DFT results

monoclinic Cu8GaAl2 (C2/m)
functional: DFT (r2SCAN)
reflectivity at 450 nm: 56 %
reflectivity at 550 nm: 56 %
reflectivity at 633 nm: 68 %
reflectivity at 650 nm: 72 %

hexagonal RbNiBr3 (P6_3/mmc)
functional: r2SCAN+U+rVV10
Curie–Weiss θ: -47 K
expt.: Curie-Weiss temperature = -156 K

rhombohedral Y3Cu2Al7 (R-3m)
functional: DFT (r2SCAN)
B0: 95 GPa

orthorhombic NbMoCu3Al3 (Pmm2), uniaxial [001] strain of -1.2%
functional: DFT (r2SCAN)
N(E) within ~0.2 eV of EF: 0.534 states/eV per atom
energy relative to the unstrained structure: 0.765 meV atom⁻¹
σ (uniaxial, tension positive): -1.207 GPa

Pb3S2Te (C2/c)
functional: AM05
remark: doubtful: it includes the strain energy of another functional's geometry
enthalpy of formation: -0.48 eV/atom

monolayer BiOI on HfN(100)
functional: r2SCAN+rVV10 with HSE06 band edges
remark: this method failed a lab check: a barrier's change between two contacts, against spectra
hole barrier height: 2.89 eV

Na2UO4 (Pbam), (100) surface, ending in O over O and Na
functional: DFT (r2SCAN)
outward displacement of the outermost O atoms relative to the slab centre: -0.13 Å

tetragonal ZrWO4 (I4_1/amd)
functional: r2SCAN+U
crystallographic density Dx: 8.87 g cm⁻³
energy above the lowest-energy combination of other phases: 42 meV atom⁻¹

Cs3LaSc2S6 (Cm)
functional: hybrid DFT (HSE06)
enthalpy of formation: -1.92 eV/atom

monoclinic Ba2LaAg5S6 (C2/m)
functional: DFT (r2SCAN)
average frequency weighted by the Ag partial VDOS: 78 cm⁻¹
average frequency weighted by the Ba partial VDOS: 84 cm⁻¹
average frequency weighted by the La partial VDOS: 111 cm⁻¹
average frequency weighted by the S partial VDOS: 209 cm⁻¹

FeCo2Si on Si(110)
functional: r2SCAN with HSE06 band edges
remark: this method failed its lab check
electron barrier height: 0.52 eV
hole barrier height: 0.60 eV

orthorhombic Rh2ZrGe (Cmcm)
functional: DFT (r2SCAN)
per-atom electron population of the occupied Ge(4p) states: 2.8
Ge 4p-band center vs. EF (occupied states): -4.00 eV